Q: What does r²SCAN+SOC give for Cr3AlB4 (space group Pmmm)?
A: The anisotropy constant K is 0.079 MJ/m³ and the magnetocrystalline anisotropy (MCA) is 0.012 meV per magnetic atom.

Task: estimate the r²SCAN+rVV10 result for Ag2CdSnTe2Se2 (space group No. 1) (temperature: 300).
Answer: lattice thermal conductivity along [001] at 300 K obtained by solving the BTE with r2SCAN force constants 0.64 W/m-K

Q: What does N12-SX give for As4S3O (space group P1) (-3% biaxial strain in the (001) plane)?
A: The calculated VBM–CBM gap is 1.44 eV.

Q: What does DFT-r2SCAN give for SmPt3B (space group No. 99)?
A: The B0 is 191 GPa.